Calculated properties

cotunnite-type calcium dihydride
functional: r2SCAN
⟨V_Bader⟩(Ca): 13.3 Å3
⟨V_Bader⟩(H): 11.1 Å3